{"compound": "KZnSb", "space_group": "P-6m2", "system": "neutral K vacancy, 24-atom cell, from the pure elements", "method": "DFT-HSE06", "remark": "doubtful: it includes the strain energy of another functional's geometry", "E_f [eV]": 2.27}